orthorhombic strontium magnesium tungsten nitride (Sr₂MgWN₄) in No. 59
functional: r2SCAN meta-GGA
spontaneous polarization: 0.0 μC/cm2

orthorhombic calcium cadmium phosphide (Ca₂CdP₂) in No. 36
functional: r2SCAN meta-GGA
spontaneous polarization: 14.2 μC/cm2
upper-bound estimate of the polarization reversal barrier Eb: 82.7 meV atom⁻¹
potential-well depth of the polar phase (upper limit): 82.7 meV atom⁻¹
upper bound on the ideal switching field: 66.3 MV/cm
energy of the nonpolar reference structure relative to the polar phase: 82.7 meV atom⁻¹

orthorhombic SrCaZnSbAs in No. 36
functional: r2SCAN+rVV10
spontaneous polarization: 22.7 μC/cm2
upper-bound estimate of the polarization reversal barrier Eb: 36.1 meV atom⁻¹
potential-well depth of the polar phase (upper limit): 36.1 meV atom⁻¹
upper bound on the ideal switching field: 14.8 MV/cm
energy of the nonpolar reference structure relative to the polar phase: 36.1 meV atom⁻¹

rhombohedral nickel scandium tin oxide (NiSc₂SnO₆) in No. 146
functional: r2SCAN+U
spontaneous polarization: 90.1 μC/cm2
upper-bound estimate of the polarization reversal barrier Eb: 170 meV atom⁻¹
potential-well depth of the polar phase (upper limit): 50.2 meV atom⁻¹
upper bound on the ideal switching field: 94.4 MV/cm
energy of the nonpolar reference structure relative to the polar phase: 50.2 meV atom⁻¹

orthorhombic strontium calcium magnesium phosphide (SrCaMgP₂) in No. 36
functional: r2SCAN+rVV10
spontaneous polarization: 17.7 μC/cm2
upper-bound estimate of the polarization reversal barrier Eb: 62.5 meV atom⁻¹
potential-well depth of the polar phase (upper limit): 62.5 meV atom⁻¹
upper bound on the ideal switching field: 38.2 MV/cm
energy of the nonpolar reference structure relative to the polar phase: 62.5 meV atom⁻¹

monoclinic Nb₉O₂₁(PO₄) in No. 5
functional: r2SCAN meta-GGA
spontaneous polarization: 4.1 μC/cm2
upper-bound estimate of the polarization reversal barrier Eb: 0.6 meV atom⁻¹
potential-well depth of the polar phase (upper limit): 0.6 meV atom⁻¹
upper bound on the ideal switching field: 2.6 MV/cm
energy of the nonpolar reference structure relative to the polar phase: 0.6 meV atom⁻¹

monoclinic strontium titanium oxide (SrTi₂O₅) in No. 5
functional: r2SCAN meta-GGA
spontaneous polarization: 11.6 μC/cm2
upper-bound estimate of the polarization reversal barrier Eb: 1.0 meV atom⁻¹
potential-well depth of the polar phase (upper limit): 1.0 meV atom⁻¹
upper bound on the ideal switching field: 1.8 MV/cm
energy of the nonpolar reference structure relative to the polar phase: 1.0 meV atom⁻¹

monoclinic CsMnP₄O₁₂ in No. 4
functional: r2SCAN+U
spontaneous polarization: 0.7 μC/cm2
upper-bound estimate of the polarization reversal barrier Eb: 14.0 meV atom⁻¹